Simulation summary

| Formula | Symmetry | Method | Electronic density of states at the Fermi level N(EF) [per eV per atom] |
|---|---|---|---|
| Ca3Pt4Y3 | Amm2, no. 38 | DFT (r2SCAN) | 0.64 |
| InPdTh | P-62m, no. 189 | DFT (r2SCAN) | 0.48 |
| GaPd3Sc4 | R-3m, no. 166 | DFT (r2SCAN) | 0.52 |
| C2HfTe2Zr3 | P3m1, no. 156 | DFT (r2SCAN) | 0.20 |
| ScTi2Pt9 | P4/mmm | DFT (r2SCAN) | 0.31 |
| Al5Mn6V | Immm, no. 71 | DFT (r2SCAN) | 0.55 |
| Ta5Ga2Sb | Fmmm | DFT (r2SCAN) | 0.52 |
| Ag4CaGe2 | Cmmm, no. 65 | DFT (r2SCAN) | 0.31 |
| Cu3GaLa2Sn4 | P-4m2, no. 115 | DFT (r2SCAN) | 0.24 |
| Pd2Pt2Ru | R-3m, no. 166 | DFT (r2SCAN) | 1.45 |
| YPd2AgGa2 | P-3m1 | DFT (r2SCAN) | 0.42 |
| La2Pd5Zn2 | P4/mmm, no. 123 | DFT (r2SCAN) | 0.44 |
| PdZn5Zr6 | Immm, no. 71 | DFT (r2SCAN) | 0.60 |
| InOTiZr2 | P4/mmm, no. 123 | DFT (r2SCAN) | 0.57 |
| Ni2PtZn2 | C2/m, no. 12 | DFT (r2SCAN) | 0.66 |
| In11La5Ni6 | Cmmm, no. 65 | DFT (r2SCAN) | 0.33 |
| In5NbTi4 | P4/mmm, no. 123 | DFT (r2SCAN) | 0.52 |
| Hf6In5Zn | Cmmm, no. 65 | DFT (r2SCAN) | 0.60 |
| Ba7La | Fm-3m, no. 225 | DFT (r2SCAN) | 0.97 |
| Co2FeGa2Ir2Ti | P-4m2, no. 115 | DFT (r2SCAN) | 0.18 |
| SrMgPt2Ge2 | P-3m1 | DFT (r2SCAN) | 0.38 |
| CaCu3Ga2 | Cmcm, no. 63 | DFT (r2SCAN) | 0.34 |
| La5Mg4Zn | P4/mmm, no. 123 | DFT (r2SCAN) | 0.87 |
| CuFeO | P4/nmm, no. 129 | DFT (r2SCAN) | 0.099 |